Calculated properties

crystal & space group & case & functional & remark & result \\
\hline
Ia-3 Sc2O3(100) on Fm-3m SrTe(100) & - & - & r²SCAN+rVV10 & - & work of separation 0.988 J/m²; shortest distance across 2.34 Å; interface dipole -0.900 eV \\
Sr2Zr3O8 & C2/m & at 8 GPa & r2SCAN & - & hole mass (harmonic mean over directions) 2.040 m_e \\
beta-Si3N4 & P63/m & vacancy of N next to interstitial H & PBE0 & - & transition level above valence band (-2/-3) 6.07 eV \\
Ag$_4$SbTe & P4/mmm & - & r2SCAN & - & absorption of a small sphere in water (400 to 700 nm) 15 μm²/μm³; absorption of a small sphere in water (700 to 1350 nm) 10 μm²/μm³ \\
RbCd4P2As & P4/mmm & - & PBEsol & without LO-TO splitting & highest zone-center phonon 255 cm⁻¹ \\
Pd$_8$GaTe$_2$ & C2/m & - & r2SCAN & - & theoretical band gap 0.00 eV \\
Mg3Zr2 & R-3m & - & SevenNet-l3i5 (machine-learned potential) & - & lowest optical phonon at the zone centre (negative if imaginary) 54.17 cm⁻¹ \\
MgZrAg & P4/nmm & - & r²SCAN, with independent particles & - & film's extinction coefficient k at 193 nm 1.83; film's refractive index n at 193 nm 1.09; thickness for an optical density of 3 at 193 nm 61 nm \\